Simulation summary

Mn3NbV2 (#123) by DFT-r2SCAN (remark: may be wrong, to judge by measurements) → TN 2480 K, magnon band width 935 meV, speed of the fastest magnons 110 km s⁻¹, lowest magnon propagation speed 86 km s⁻¹
CrSiTi (#62) by DFT-r2SCAN (remark: The state that began with all its spins parallel has lost its moments, and lies 31 meV per spin above this order in r2SCAN, which is far less than parallel spins do in the model. So its spins don't follow the model, and none of these values can be relied on) → TN 1210 K, magnetic ordering temperature in the mean-field approximation 1720 K, TCW -1410 K, magnon band width 634 meV, speed of the fastest magnons 200 km s⁻¹
F4FeMn (#14) by r2SCAN+U → TN 60 K, magnetic ordering temperature in the mean-field approximation 80 K, TCW -75 K, magnon band width 11 meV, speed of the fastest magnons 3.1 km s⁻¹, lowest magnon propagation speed 2.3 km s⁻¹
rhombohedral CoF6Zr by r2SCAN+U → TN 2.7 K, magnetic ordering temperature in the mean-field approximation 3.5 K, TCW -4.5 K, magnon band width 0.69 meV, speed of the fastest magnons 0.47 km s⁻¹
rutile NiF2 (P42/mnm) by r2SCAN+U → TN 53 K, magnetic ordering temperature in the mean-field approximation 71 K, TCW -82 K, magnon band width 19 meV, speed of the fastest magnons 6.5 km s⁻¹, lowest magnon propagation speed 3.9 km s⁻¹; vs experiment: Néel temperature 73 K (rutile), Curie-Weiss temperature -115.6 K (rutile, magnetic susceptibility)
AsFeHf (#129) by DFT-r2SCAN → TN 1370 K, magnetic ordering temperature in the mean-field approximation 2210 K, TCW 2060 K, magnon band width 810 meV, speed of the fastest magnons 25 km s⁻¹
K2MoO6U (#139) by r2SCAN+U → TN 98 K, magnetic ordering temperature in the mean-field approximation 121 K, TCW -56 K, magnon band width 36 meV, speed of the fastest magnons 16 km s⁻¹, lowest magnon propagation speed 14 km s⁻¹
Pt6TaTi (#123) by DFT-r2SCAN → TN 107 K, magnetic ordering temperature in the mean-field approximation 127 K, magnon band width 123 meV, speed of the fastest magnons 26 km s⁻¹
Cl2F4LiRu (#113) by r2SCAN+rVV10 → TN 60 K, magnetic ordering temperature in the mean-field approximation 145 K, TCW -145 K, magnon band width 27 meV, speed of the fastest magnons 14 km s⁻¹
NiO6SnTe (#163) by r2SCAN+U → TN 15 K, magnetic ordering temperature in the mean-field approximation 21 K, TCW -20 K
TiCoGe (P-62m) by DFT-r2SCAN → TN 209 K, magnetic ordering temperature in the mean-field approximation 372 K, TCW -57 K, magnon band width 440 meV, speed of the fastest magnons 51 km s⁻¹
CaCoO3 (#2) by r2SCAN+U → TN 9.7 K, magnetic ordering temperature in the mean-field approximation 18 K, TCW -12 K, magnon band width 13 meV, speed of the fastest magnons 3.5 km s⁻¹, lowest magnon propagation speed 1.0 km s⁻¹; vs experiment: CaCoO3 (orthorhombic perovskite, Pnma): Néel temperature 95 K